Computed values

Ni4Sn (space group Imma) was studied in DFT (r2SCAN), where its number of 3d electrons per nickel atom in filled states equals 8.9, its centre of gravity of the occupied Ni 3d states with respect to the Fermi energy equals -2.00 eV, its number of 5s electrons per tin atom in filled states equals 1.5, its centre of gravity of the occupied Sn 5s states with respect to the Fermi energy equals -8.68 eV, its number of 5p electrons per tin atom in filled states equals 3.1 and its centre of gravity of the occupied Sn 5p states with respect to the Fermi energy equals -4.54 eV.
Al<sub>2</sub>GaY<sub>8</sub> (space group C2/m, no. 12) was studied in DFT (r2SCAN), where its number of 3p electrons per aluminum atom in filled states equals 2.5 and its centre of gravity of the occupied Al 3p states with respect to the Fermi energy equals -1.67 eV.
Within DFT (r2SCAN), AlGa<sub>2</sub>Ti<sub>2</sub> (space group Cmc2<sub>1</sub>, no. 36) is found to have a number of 3d electrons per titanium atom in filled states of 3.0, a centre of gravity of the occupied Ti 3d states with respect to the Fermi energy of -1.54 eV, a number of 4s electrons per gallium atom in filled states of 1.1, a centre of gravity of the occupied Ga 4s states with respect to the Fermi energy of -6.75 eV, a number of 4p electrons per gallium atom in filled states of 2.4 and a centre of gravity of the occupied Ga 4p states with respect to the Fermi energy of -3.30 eV.
Pd<sub>9</sub>Pt<sub>2</sub>Sb (space group P4/mmm, no. 123) was studied in DFT (r2SCAN), where its number of 5p electrons per antimony atom in filled states equals 3.0 and its centre of gravity of the occupied Sb 5p states with respect to the Fermi energy equals -4.97 eV.
Within DFT (r2SCAN), CaO<sub>5</sub>Ti<sub>2</sub> (space group Pmmn, no. 59) is found to have a number of 3d electrons per titanium atom in filled states of 2.0, a Ti 3d-band center vs. VBM (occupied states) of -2.47 eV, a number of 2p electrons per oxygen atom in filled states of 5.0 and an O 2p-band center vs. VBM (occupied states) of -1.76 eV.
Ga<sub>20</sub>Ni<sub>11</sub>U<sub>4</sub> (space group C2/m, no. 12) was studied in DFT (r2SCAN), where its number of 4s electrons per gallium atom in filled states equals 1.1, its centre of gravity of the occupied Ga 4s states with respect to the Fermi energy equals -6.64 eV, its number of 4p electrons per gallium atom in filled states equals 2.1 and its centre of gravity of the occupied Ga 4p states with respect to the Fermi energy equals -3.60 eV.
Within r²SCAN+U, Fe<sub>3</sub>O<sub>24</sub>P<sub>6</sub>SbV<sub>2</sub> (space group R3, no. 146) is found to have a number of 3d electrons per iron atom in filled states of 5.6, a Fe 3d-band center vs. VBM (occupied states) of -7.51 eV, a number of 3d electrons per vanadium atom in filled states of 3.4, a V 3d-band center vs. VBM (occupied states) of -0.81 eV, a number of 5s electrons per antimony atom in filled states of 0.7 and a Sb 5s-band center vs. VBM (occupied states) of -12.45 eV.
Within r²SCAN+U, FeLi<sub>2</sub>O<sub>8</sub>P<sub>2</sub>V (space group P2<sub>1</sub>/m, no. 11) is found to have a number of 3d electrons per iron atom in filled states of 6.2, a Fe 3d-band center vs. VBM (occupied states) of -4.35 eV, a number of 3d electrons per vanadium atom in filled states of 3.5, a V 3d-band center vs. VBM (occupied states) of -0.81 eV, a number of 3p electrons per phosphorus atom in filled states of 1.1 and a P 3p-band center vs. VBM (occupied states) of -8.11 eV.
Within DFT (r2SCAN), FeGe<sub>2</sub>Zr<sub>6</sub> (space group P-62m, no. 189) is found to have a number of 4p electrons per germanium atom in filled states of 3.1 and a centre of gravity of the occupied Ge 4p states with respect to the Fermi energy of -2.61 eV.
C<sub>8</sub>H<sub>4</sub>FNO<sub>2</sub> (space group P2<sub>1</sub>/c, no. 14) was studied in r²SCAN+rVV10, where its number of 2p electrons per carbon atom in filled states equals 2.5, its C 2p-band center vs. VBM (occupied states) equals -5.09 eV, its number of 1s electrons per hydrogen atom in filled states equals 0.6, its H 1s-band center vs. VBM (occupied states) equals -5.96 eV, its number of 2p electrons per oxygen atom in filled states equals 4.6 and its O 2p-band center vs. VBM (occupied states) equals -3.90 eV.
Ga<sub>3</sub>RuY<sub>2</sub> (space group R-3m, no. 166) was studied in DFT (r2SCAN), where its number of 4d electrons per yttrium atom in filled states equals 2.1, its centre of gravity of the occupied Y 4d states with respect to the Fermi energy equals -2.31 eV, its number of 4d electrons per ruthenium atom in filled states equals 7.4, its centre of gravity of the occupied Ru 4d states with respect to the Fermi energy equals -2.10 eV, its number of 4s electrons per gallium atom in filled states equals 1.0 and its centre of gravity of the occupied Ga 4s states with respect to the Fermi energy equals -6.89 eV.
nickel tantalate (space group P321, no. 150) was studied in r²SCAN+U, where its number of 3d electrons per nickel atom in filled states equals 8.2, its Ni 3d-band center vs. VBM (occupied states) equals -2.50 eV, its number of 5d electrons per tantalum atom in filled states equals 2.3, its Ta 5d-band center vs. VBM (occupied states) equals -4.27 eV, its number of 2p electrons per oxygen atom in filled states equals 5.0 and its O 2p-band center vs. VBM (occupied states) equals -3.00 eV.